Simulation summary

Calculations on NaMnInF6 [P42nm] with r2SCAN+U yield a bulk modulus of 69 GPa.